- Zr₂GeTe [#160]: DFT-r2SCAN elongation of the equilibrium shape 1, flatness of the equilibrium shape 1.15, share of the equilibrium shape on its main form of face 67.8 %, mean surface energy of the equilibrium shape 1.01 J/m², formation energy of a 5 nm particle -0.770 eV per atom, sphericity of the equilibrium shape 0.87
- UOs2Si2 [I4/mmm]: DFT-r2SCAN elongation of the equilibrium shape 1, flatness of the equilibrium shape 1.32, share of the equilibrium shape on its main form of face 25 %, mean surface energy of the equilibrium shape 2.272 J/m², formation energy of a 5 nm particle -0.383 eV per atom, sphericity of the equilibrium shape 0.96
- HfCoAl₂ [#63]: DFT-r2SCAN elongation of the equilibrium shape 1.02, flatness of the equilibrium shape 1.03, share of the equilibrium shape on its main form of face 30 %, mean surface energy of the equilibrium shape 2.156 J/m², formation energy of a 5 nm particle -0.261 eV per atom, sphericity of the equilibrium shape 0.97
- CuGa₃As₂Se₂ [#115]: r2SCAN+rVV10 elongation of the equilibrium shape 1, flatness of the equilibrium shape 1.68, share of the equilibrium shape on its main form of face 49 %, mean surface energy of the equilibrium shape 0.70 J/m², formation energy of a 5 nm particle -0.364 eV per atom, sphericity of the equilibrium shape 0.899
- Cs₂KCu₄₄Ag₆ [#147]: DFT-r2SCAN elongation of the equilibrium shape 1, flatness of the equilibrium shape 10.38, share of the equilibrium shape on its main form of face 84 %, mean surface energy of the equilibrium shape 0.23 J/m²
- CaSb₂Te₄ [#166]: r2SCAN+rVV10 elongation of the equilibrium shape 1, flatness of the equilibrium shape 2.61, share of the equilibrium shape on its main form of face 57 %, mean surface energy of the equilibrium shape 0.27 J/m², formation energy of a 5 nm particle -0.514 eV per atom, sphericity of the equilibrium shape 0.763
- kagome-staircase Ni₃V₂O₈: DFT-r2SCAN elongation of the equilibrium shape 1.07, flatness of the equilibrium shape 1.03, share of the equilibrium shape on its main form of face 35 %, mean surface energy of the equilibrium shape 1.087 J/m², formation energy of a 5 nm particle -1.880 eV per atom, sphericity of the equilibrium shape 0.95
- rock-salt ScP [Fm-3m]: DFT-r2SCAN elongation of the equilibrium shape 1, flatness of the equilibrium shape 1, share of the equilibrium shape on its main form of face 100 %, mean surface energy of the equilibrium shape 0.84 J/m², formation energy of a 5 nm particle -1.547 eV per atom
- Nb₅N₆ [#193]: DFT-r2SCAN elongation of the equilibrium shape 1, flatness of the equilibrium shape 1.06, mean surface energy of the equilibrium shape 2.06 J/m², formation energy of a 5 nm particle -1.104 eV per atom, sphericity of the equilibrium shape 0.95